Compound & Space group & Theory & Remark & Result \\
\hline
SrNiPd2Ga4 & R-3m & DFT-r2SCAN & - & unit-cell volume (hexagonal axes, Z = 3) 429.6 Å³ \\
Ag2In5 & C2/m & SevenNet-0 (machine-learned potential) & doubtful: it relaxed to a cell whose proportions differ from the given one's by over 8% & unit-cell volume (Z = 2) 339.8 Å³; volume per atom 24.27 Å³ \\